crystal	method	remark	result
Nb (110) grown on WP2 (010)	r2SCAN+rVV10	-	work of interfacial separation 4.08 J/m²; minimum distance across the interface d_min 2.40 angstrom; contact potential difference Φ(Nb) − Φ(WP2) -0.43 eV
ZrIr3 (111) grown on PrHg (111)	r2SCAN+rVV10	-	work of interfacial separation 3.37 J/m²; minimum distance across the interface d_min 2.80 angstrom; contact potential difference Φ(ZrIr3) − Φ(PrHg) 1.17 eV
LaInO3 (100) grown on BaSnO3 (110)	r2SCAN+rVV10	-	work of separation (WoS) 2.89 J/m²; closest atomic contact across the interface 2.07 angstrom; interface dipole -0.25 eV
Ca2GeO4 (101) grown on hexagonal MoTe2 (0001)	r2SCAN+rVV10	-	work of interfacial separation 0.36 J/m²; minimum distance across the interface d_min 3.07 angstrom; interface dipole -0.68 eV
cubic SrZrO3 (100) grown on ZnGa2O4 (100)	r2SCAN+rVV10	-	work of interfacial separation 2.06 J/m²; minimum distance across the interface d_min 1.88 angstrom; interface dipole -2.17 eV
I4/mmm In(110) on P41212 Ti5Si4(001)	r2SCAN+rVV10	-	work of interfacial separation 2.17 J/m²; minimum distance across the interface d_min 2.72 angstrom; contact potential difference Φ(In) − Φ(Ti5Si4) 0.501 eV
I41/amd Mg2NF(001) on Pnma CsPbBr3(010)	r2SCAN+rVV10	-	work of interfacial separation 0.653 J/m²; minimum distance across the interface d_min 2.72 angstrom; interface dipole -1.21 eV
BaO (100) grown on RbI (100)	r2SCAN+rVV10	-	work of interfacial separation 0.238 J/m²; minimum distance across the interface d_min 3.04 angstrom; interface dipole -0.0305 eV
MoB (001) grown on AlP (110)	r2SCAN+rVV10	this method failed a lab check: work of separation	work of interfacial separation 1.84 J/m²
rhombohedral InSe (0001) grown on BaCO3 (100)	r2SCAN+rVV10	-	work of interfacial separation 0.238 J/m²; minimum distance across the interface d_min 2.99 angstrom; interface dipole -0.108 eV
InNbO4 (010) grown on Ta2O5 (111)	r2SCAN+rVV10	-	work of interfacial separation 1.08 J/m²; minimum distance across the interface d_min 2.07 angstrom; interface dipole -0.263 eV
TiSi2 (010) [Fddd] grown on TaGe2 (0001)	r2SCAN+rVV10	-	work of interfacial separation 3.58 J/m²; minimum distance across the interface d_min 2.36 angstrom; contact potential difference Φ(TiSi2) − Φ(TaGe2) 0.09 eV